Calculations on Sr2FeH6 (Fm-3m) with DFT-r2SCAN yield an enthalpy of formation of -0.58 eV per atom.
With DFT-r2SCAN, we obtain for hexagonal Mo2ScC3 (P63/mmc) a mass per unit volume of 6.99 g/cc, a cohesion energy of 6.71 eV per atom and a DOS at the Fermi level of 0.402 per eV per atom.
Calculations on tetragonal tin tungstate (SnWO4) (I41md) with DFT-PBEsol (remark: doubtful: the cell and its end members may not have kept one structure) yield an energy of mixing ΔE_mix (reference states: SnO2 and WO2, both in space group P42/mnm) of 107.6 meV atom⁻¹.
With DFT-PBE, we obtain for tetragonal La4Zn8C4As3P (I4mm) a mass per unit volume of 5.995 g/cc, an average nearest-neighbor distance of 2.306 angstrom, a unit-cell parameter a of 8.058 angstrom, a unit cell dimension c of 11.80 angstrom, a mean bond length at the P site for 8-fold coordination of 2.865 angstrom and a mean bond length at the As site for 8-fold coordination of 2.909 angstrom.
With DFT-HSE06, we obtain for rhombohedral PaTh3O8 (R-3m) a total magnetic moment per atom of 0.00 μB/atom.
Calculations on Zn substituting for Ga (3-fold site) in Ga2CS (Cm) (under +3.6% of biaxial strain in the (10-10) plane (on the ordered crystal's own axes), 1 in 16) with DFT-PBEsol (remark: doubtful) yield a net spin magnetisation per cell of 0.259 μ_B and a largest local spin magnetic moment μ_spin of 0.023 μ_B.
Calculations on tetragonal CuCs2F6 (I4/mmm) with DFT-r2SCAN yield an enthalpy of formation of -2.22 eV per atom.
Calculations on AlB2-type MgB2 (P6/mmm) (-1.5% uniaxial strain along [11-20]) with LDA (VWN) yield a calculated Eg of 0.00 eV. When unstrained MgB2 (P6/mmm) is measured, the band gap is 0 eV (a metal, no gap).
With PBE+D3(BJ), we obtain for a nanosheet of hexagonal GaInS2 (P63mc) (1 monolayer) a cleaving energy of 0.30 J/m^2.
With r2SCAN+rVV10 with independent particles and HSE06's gap, where absorption reaches 1 per μm, we obtain for orthorhombic Na2Te3 (Immm) (remark: by direct transitions alone, 1.06 eV above the indirect gap) an optical absorption edge taken at α = 1 μm⁻¹ of 1.54 eV.
Calculations on orthorhombic rhodium oxyhydroxide (RhO(OH)) (P212121) with r2SCAN+D4 yield a volume of 8.1 Å³ per atom.
Calculations on Zr2CSe MAX phase (P63/mmc) with PBEsol, at 300 K with vibrations yield a mean atomic volume at T = 300 K from the PBEsol functional with lattice vibrations of 16.12 Å³ per atom.